DFT results

Compound  Space group  Method  Result
caesium hexafluorotantalate (CsTaF$_{6}$)  R$\bar{3}$  HSE  volume of the unit cell (hexagonal axes, 24 atoms) 484.1 Å³
WO3  Pm-3m  LAK  volume of the unit cell 55.58 Å³; number of atoms in the cell 4
Mn2GeO6  P42/mnm  r²SCAN+U  volume of the unit cell 167.2 Å³; number of formula units Z 2
rocksalt magnesium selenide  -  rVV10  volume of the unit cell (Z = 4) 169.2 Å³; volume per atom 21.15 Å³
Hf9Re4B  P63/mmc  r²SCAN  volume of the unit cell (Z = 2) 523.6 Å³; volume per atom 18.70 Å³
CeHf2O6  Pmmn  r²SCAN+rVV10  volume of the unit cell (18 atoms) 210.6 Å³
titanium(IV) oxide (TiO$_{2}$)  P3$_{2}$21  GGA-PBEsol  volume of the unit cell (Z = 3) 176.9 Å³
Cs2SrSiO4  P21/m  GGA-PBEsol  volume of the unit cell (Z = 2) 310.4 Å³
yttrium monochloride (YCl)  R$\bar{3}$m  r²SCAN+D3(BJ)  volume of the unit cell (hexagonal axes) 335.5 Å³; number of formula units Z 6; volume per atom 27.96 Å³
Ti3Nb3Ir2  R32  GGA-PBEsol  volume of the unit cell (hexagonal axes, 24 atoms) 381.4 Å³
ZrNH  P42/mmc  SevenNet-l3i5 (machine-learned potential)  volume of the unit cell (6 atoms) 64.92 Å³
GeSnO$_{4}$  Cmmm  GGA-PBE  volume of the unit cell (12 atoms) 133.2 Å³